compound & symmetry & system & theory & remark & result \\
\hline
tetragonal CrSnRuO$_{6}$ & P4$_{2}$nm & - & PBEsol+U & - & ε(0) 21.2 \\
orthorhombic Cs$_{2}$PdBr$_{3}$Cl & Amm2 & - & AM05 & doubtful & hole conductivity effective mass (directional harmonic mean) 3.863 m₀ \\
tetragonal La$_{14}$YAl & P4/mmm & neutral La monovacancy (site 3 of 5), 32-site supercell & HSE12 & - & density of states within about 0.4 eV of the Fermi energy 1.137 states/eV per atom \\
tetragonal Y$_{3}$RuAu$_{2}$ & P4/mmm & - & r²SCAN & - & PDOS(E$_{F}$) of yttrium 4d orbitals per eV per atom of Y 0.57; PDOS(E$_{F}$) of ruthenium 4d orbitals per eV per atom of Ru 0.38; PDOS(E$_{F}$) of gold 5d orbitals per eV per atom of Au 0.087 \\
tetragonal Ti$_{4}$MoPd$_{3}$ & P4/mmm & - & HISS & - & density of states within about 0.2 eV of the Fermi energy 0.727 states/eV per atom \\
Cd3Zn2Te4Se & Cm & - & GAM & - & hole conductivity effective mass (directional harmonic mean) 0.145 m₀; Cd$_{3}$Zn$_{2}$Se$_{5}$–Cd$_{3}$Zn$_{2}$Te$_{5}$ mixing energy (Cm endmembers as reference) 12.99 meV per atom \\
Sr3CuPtO6 & C2/c & - & r²SCAN & - & B$_{0}$ 108 GPa \\
orthorhombic ordered Zn$_{0.75}$Cd$_{0.25}$O & Pmmm & - & r²SCAN & - & formation energy per atom -1.41 eV atom⁻¹ \\
monoclinic Sc$_{2}$Mn$_{4}$Al$_{3}$C$_{3}$ & C2/c & - & r²SCAN & - & μ_0M_s 0.11 T; spin polarization at the Fermi level 12 % \\
MgZn7O8 & P3m1 & interstitial Zn & HSE & further charges may be stable & transition level ε(2+/+) measured from the VBM 2.64 eV; transition level ε(2+/+) measured down from the CBM 0.18 eV; transition level ε(+/0) measured from the VBM 2.77 eV; transition level ε(+/0) measured down from the CBM 0.04 eV \\
orthorhombic ScGaAl & Pnma & (001) facet, 7.9 Å slab & BEEF-vdW & - & theoretical bandgap energy 0.00 eV \\
rhombohedral AgFe(CO$_{3}$)$_{2}$ & R$\bar{3}$ & - & HSE & - & theoretical min. direct gap 2.69 eV \\
tetragonal Ta$_{2}$Nb$_{2}$Ru & I4/mmm & - & r²SCAN & - & elastic shear modulus 83.1 GPa; elastic modulus 221 GPa; Poisson's coefficient ν 0.33; crystallographic density D$_{x}$ 12.7 g/cc; bulk modulus 219 GPa; universal anisotropy factor A$_{U}$ 0.08 \\
Pr2O2Te & I4/mmm & electrons & HSE & - & thermopower S with 1e+18 carriers/cm³ at 900 K -784 uV/K; thermopower S with 1e+19 carriers/cm³ at 900 K -586 uV/K; thermopower S with 1e+20 carriers/cm³ at 900 K -386 uV/K; thermopower S with 1e+21 carriers/cm³ at 900 K -181 uV/K \\
hexagonal UNbB$_{4}$ & P6/mmm & - & r²SCAN & - & volume 10.2 Å3/atom \\
InGa4As5 & Cm & - & r²SCAN & - & CBM effective mass 0.04 m₀ \\
V3SeBr7 & Cm & - & r2SCAN+U+rVV10 & - & V–Se nearest-neighbor distance 2.48 Å; V–Br nearest-neighbor distance 2.53 Å \\
HfRhPdCu & Pmmm & - & r²SCAN & - & C44 113 GPa; C55 96.8 GPa; C66 113 GPa \\
La2Si3O9 & P63/m & - & HSE & - & theoretical min. direct gap 6.32 eV; theoretical E$_{gap}$ with SO coupling 6.11 eV \\
Sc3MgO & Pm-3m & (111) surface, ending in half a plane of O over Sc3Mg & r²SCAN & - & E$_{surf}$ 1.35 J m-2 \\
monoclinic Al$_{2}$Se$_{5}$ & C2/m & - & r2SCAN and r2SCAN+rVV10 & has imaginary modes & ε$_{∞}$ 7.86; refr. index 2.80; Δn 1.221; sub-gap reflectivity R 0.225; optical polarizability 29.0 Å³ per formula unit; highest longitudinal-optic (LO) polar mode frequency 441 cm⁻¹ \\
cubic Ag$_{2}$HfIn & Fm$\bar{3}$m & - & r2SCAN, with independent particles & - & extinction coefficient κ of the film at a wavelength of 365 nm 2.73; film refractive index at 365 nm 2.95 \\
Rh2NiGa3 & P4/mmm & Al substituting for Ga (14-fold site), 1 in 12 & DFT-LDA & - & density of states within about 0.4 eV of the Fermi energy 0.460 states/eV per atom \\
HRhS$_{2}$ & - & P atom occupying a S lattice site (4-fold site) in a sheet, 1 of 16 replaced & LAK & doubtful & vacuum work function 5.71 eV \\